DFT results

amorphous Si46Te31S23 was studied in r²SCAN+rVV10 (remark: a learned potential made the glass; this method failed its lab check; its conductivities tend to be low), where its Allen-Feldman thermal conductivity (100 K) equals 0.139 W/(m K), its Allen-Feldman thermal conductivity (150 K) equals 0.155 W/(m K), its Allen-Feldman thermal conductivity (200 K) equals 0.165 W/(m K), its Allen-Feldman thermal conductivity (250 K) equals 0.170 W/(m K), its Allen-Feldman thermal conductivity (400 K) equals 0.178 W/(m K) and its Allen-Feldman thermal conductivity (500 K) equals 0.180 W/(m K).
germanium-tellurium-selenium glass (24 at.% Ge, 14 at.% Te and 62 at.% Se) was studied in r²SCAN+rVV10 (remark: a learned potential made the glass; this method failed its lab check; its conductivities tend to be low), where its Allen-Feldman thermal conductivity (600 K) equals 0.130 W/(m K).
Within r²SCAN+rVV10, amorphous Sn52In38Zn10 oxide (remark: a learned potential made the glass; this method failed its lab check; its conductivities tend to be low) is found to have a Allen-Feldman thermal conductivity (600 K) of 0.924 W/(m K).
Within r²SCAN+rVV10, arsenic-tellurium glass (49 at.% As and 51 at.% Te) (remark: a learned potential made the glass; this method failed its lab check; its conductivities tend to be low) is found to have a Allen-Feldman thermal conductivity (100 K) of 0.129 W/(m K), a Allen-Feldman thermal conductivity (150 K) of 0.134 W/(m K), a Allen-Feldman thermal conductivity (200 K) of 0.136 W/(m K), a Allen-Feldman thermal conductivity (250 K) of 0.137 W/(m K), a Allen-Feldman thermal conductivity (400 K) of 0.138 W/(m K) and a Allen-Feldman thermal conductivity (500 K) of 0.138 W/(m K).
Si19Ge11.8Ca3.8O65.4 glass was studied in r²SCAN+rVV10 (remark: a learned potential made the glass; this method failed its lab check; its conductivities tend to be low), where its Allen-Feldman thermal conductivity (600 K) equals 0.817 W/(m K).
germanium-arsenic-selenium glass (22 at.% Ge, 47 at.% As and 31 at.% Se) was studied in r²SCAN+rVV10 (remark: a learned potential made the glass; this method failed its lab check; its conductivities tend to be low), where its Allen-Feldman thermal conductivity (100 K) equals 0.150 W/(m K), its Allen-Feldman thermal conductivity (150 K) equals 0.161 W/(m K), its Allen-Feldman thermal conductivity (200 K) equals 0.165 W/(m K), its Allen-Feldman thermal conductivity (250 K) equals 0.168 W/(m K), its Allen-Feldman thermal conductivity (400 K) equals 0.171 W/(m K) and its Allen-Feldman thermal conductivity (500 K) equals 0.171 W/(m K).
La16.2Te19.8O64 glass was studied in r²SCAN+rVV10 (remark: a learned potential made the glass; this method failed its lab check; its conductivities tend to be low), where its Allen-Feldman thermal conductivity (100 K) equals 0.312 W/(m K), its Allen-Feldman thermal conductivity (150 K) equals 0.388 W/(m K), its Allen-Feldman thermal conductivity (200 K) equals 0.438 W/(m K), its Allen-Feldman thermal conductivity (250 K) equals 0.473 W/(m K), its Allen-Feldman thermal conductivity (400 K) equals 0.527 W/(m K) and its Allen-Feldman thermal conductivity (500 K) equals 0.544 W/(m K).
amorphous Sb45Se55 was studied in r²SCAN+rVV10 (remark: a learned potential made the glass; this method failed its lab check; its conductivities tend to be low), where its Allen-Feldman thermal conductivity (100 K) equals 0.155 W/(m K), its Allen-Feldman thermal conductivity (150 K) equals 0.166 W/(m K), its Allen-Feldman thermal conductivity (200 K) equals 0.170 W/(m K), its Allen-Feldman thermal conductivity (250 K) equals 0.172 W/(m K), its Allen-Feldman thermal conductivity (400 K) equals 0.175 W/(m K) and its Allen-Feldman thermal conductivity (500 K) equals 0.175 W/(m K).
Al27.9Na11.4Si4.4O56.3 glass was studied in r²SCAN+rVV10 (remark: a learned potential made the glass; this method failed its lab check; its conductivities tend to be low), where its Allen-Feldman thermal conductivity (600 K) equals 1.30 W/(m K).
Within r²SCAN+rVV10, Al25Ti7.3La6.2O61.5 glass (remark: a learned potential made the glass; this method failed its lab check; its conductivities tend to be low) is found to have a Allen-Feldman thermal conductivity (600 K) of 1.33 W/(m K).
amorphous Hf76Si17Al7 oxynitride with 50% N was studied in r²SCAN+rVV10 (remark: a learned potential made the glass; this method failed its lab check; its conductivities tend to be low), where its Allen-Feldman thermal conductivity (100 K) equals 0.360 W/(m K), its Allen-Feldman thermal conductivity (150 K) equals 0.495 W/(m K), its Allen-Feldman thermal conductivity (200 K) equals 0.604 W/(m K), its Allen-Feldman thermal conductivity (250 K) equals 0.688 W/(m K), its Allen-Feldman thermal conductivity (400 K) equals 0.831 W/(m K) and its Allen-Feldman thermal conductivity (500 K) equals 0.878 W/(m K).
Within r²SCAN+rVV10, Si26.1Al13.5O36.2N24.2 glass (remark: a learned potential made the glass; this method failed its lab check; its conductivities tend to be low) is found to have a Allen-Feldman thermal conductivity (600 K) of 1.46 W/(m K).
Within r²SCAN+rVV10, Ti29.9Sc4.1O66 glass (remark: a learned potential made the glass; this method failed its lab check; its conductivities tend to be low) is found to have a Allen-Feldman thermal conductivity (100 K) of 0.530 W/(m K), a Allen-Feldman thermal conductivity (150 K) of 0.790 W/(m K), a Allen-Feldman thermal conductivity (200 K) of 0.978 W/(m K), a Allen-Feldman thermal conductivity (250 K) of 1.11 W/(m K), a Allen-Feldman thermal conductivity (400 K) of 1.33 W/(m K) and a Allen-Feldman thermal conductivity (500 K) of 1.39 W/(m K).
germanium-silicon-arsenic-selenium glass (30 at.% Ge, 12 at.% Si, 28 at.% As and 30 at.% Se) was studied in r²SCAN+rVV10 (remark: a learned potential made the glass; this method failed its lab check; its conductivities tend to be low), where its Allen-Feldman thermal conductivity (600 K) equals 0.200 W/(m K).
amorphous Ta79Ga21 oxide was studied in r²SCAN+rVV10 (remark: a learned potential made the glass; this method failed its lab check; its conductivities tend to be low), where its Allen-Feldman thermal conductivity (600 K) equals 0.789 W/(m K).
silicon-carbon-oxygen-hydrogen glass (44 at.% Si, 19 at.% C, 7 at.% O and 30 at.% H, 2.209 g/cc) was studied in r²SCAN+rVV10 (remark: a learned potential made the glass; this method failed its lab check; its conductivities tend to be low), where its Allen-Feldman thermal conductivity (600 K) equals 0.731 W/(m K).
Within r²SCAN+rVV10, amorphous Ti50La26Si24 oxide (remark: a learned potential made the glass; this method failed its lab check; its conductivities tend to be low) is found to have a Allen-Feldman thermal conductivity (600 K) of 0.990 W/(m K).
SiCN0.381 glass (2.716 g/cc) was studied in r²SCAN+rVV10 (remark: a learned potential made the glass; this method failed its lab check; its conductivities tend to be low), where its Allen-Feldman thermal conductivity (100 K) equals 0.503 W/(m K), its Allen-Feldman thermal conductivity (150 K) equals 0.804 W/(m K), its Allen-Feldman thermal conductivity (200 K) equals 1.02 W/(m K), its Allen-Feldman thermal conductivity (250 K) equals 1.17 W/(m K), its Allen-Feldman thermal conductivity (400 K) equals 1.41 W/(m K) and its Allen-Feldman thermal conductivity (500 K) equals 1.49 W/(m K).
BN:H glass (55 at.% B, 23 at.% N and 22 at.% H, 2.413 g/cc) was studied in r²SCAN+rVV10 (remark: a learned potential made the glass; this method failed its lab check; its conductivities tend to be low), where its Allen-Feldman thermal conductivity (100 K) equals 0.443 W/(m K), its Allen-Feldman thermal conductivity (150 K) equals 0.786 W/(m K), its Allen-Feldman thermal conductivity (200 K) equals 1.11 W/(m K), its Allen-Feldman thermal conductivity (250 K) equals 1.38 W/(m K), its Allen-Feldman thermal conductivity (400 K) equals 1.94 W/(m K) and its Allen-Feldman thermal conductivity (500 K) equals 2.15 W/(m K).
glassy Hf0.8Al0.2O0.76N0.76 was studied in r²SCAN+rVV10 (remark: a learned potential made the glass; this method failed its lab check; its conductivities tend to be low), where its Allen-Feldman thermal conductivity (600 K) equals 0.944 W/(m K).
In26.9Ge7.5Zn5.1O60.5 glass was studied in r²SCAN+rVV10 (remark: a learned potential made the glass; this method failed its lab check; its conductivities tend to be low), where its Allen-Feldman thermal conductivity (600 K) equals 0.827 W/(m K).
amorphous Hf54Al46 oxide was studied in r²SCAN+rVV10 (remark: a learned potential made the glass; this method failed its lab check; its conductivities tend to be low), where its Allen-Feldman thermal conductivity (600 K) equals 1.04 W/(m K).
Within r²SCAN+rVV10, arsenic-tellurium glass (14 at.% As and 86 at.% Te) (remark: a learned potential made the glass; this method failed its lab check; its conductivities tend to be low) is found to have a Allen-Feldman thermal conductivity (600 K) of 0.137 W/(m K).
SiB1.474C2.789 glass (2.455 g/cc) was studied in r²SCAN+rVV10 (remark: a learned potential made the glass; this method failed its lab check; its conductivities tend to be low), where its Allen-Feldman thermal conductivity (600 K) equals 1.70 W/(m K).
Within r²SCAN+rVV10, Hf25.7Sr11.5O62.8 glass (remark: a learned potential made the glass; this method failed its lab check; its conductivities tend to be low) is found to have a Allen-Feldman thermal conductivity (600 K) of 0.793 W/(m K).
Sn17.9Ge10.3In6.2O65.6 glass was studied in r²SCAN+rVV10 (remark: a learned potential made the glass; this method failed its lab check; its conductivities tend to be low), where its Allen-Feldman thermal conductivity (600 K) equals 0.870 W/(m K).
Within r²SCAN+rVV10, arsenic-antimony-tellurium glass (37 at.% As, 22 at.% Sb and 41 at.% Te) (remark: a learned potential made the glass; this method failed its lab check; its conductivities tend to be low) is found to have a Allen-Feldman thermal conductivity (600 K) of 0.144 W/(m K).
amorphous B45Si32N23 at 2.459 g/cm³ was studied in r²SCAN+rVV10 (remark: a learned potential made the glass; the alloy has partly unmixed; this method failed its lab check; its conductivities tend to be low), where its Allen-Feldman thermal conductivity (600 K) equals 1.19 W/(m K).
Within r²SCAN+rVV10, Hf15.5Si11.7Al3.8Y3.5O65.5 glass (remark: a learned potential made the glass; this method failed its lab check; its conductivities tend to be low) is found to have a Allen-Feldman thermal conductivity (600 K) of 0.827 W/(m K).
amorphous Si93Ba7 oxynitride with 40% N was studied in r²SCAN+rVV10 (remark: a learned potential made the glass; this method failed its lab check; its conductivities tend to be low), where its Allen-Feldman thermal conductivity (100 K) equals 0.383 W/(m K), its Allen-Feldman thermal conductivity (150 K) equals 0.580 W/(m K), its Allen-Feldman thermal conductivity (200 K) equals 0.727 W/(m K), its Allen-Feldman thermal conductivity (250 K) equals 0.837 W/(m K), its Allen-Feldman thermal conductivity (400 K) equals 1.04 W/(m K) and its Allen-Feldman thermal conductivity (500 K) equals 1.11 W/(m K).
Within r²SCAN+rVV10, amorphous Si70P30 oxide (remark: a learned potential made the glass; this method failed its lab check; its conductivities tend to be low) is found to have a Allen-Feldman thermal conductivity (600 K) of 1.01 W/(m K).
Within r²SCAN+rVV10, Ta15.5Al8.7Hf8.1O67.8 glass (remark: a learned potential made the glass; this method failed its lab check; its conductivities tend to be low) is found to have a Allen-Feldman thermal conductivity (600 K) of 0.878 W/(m K).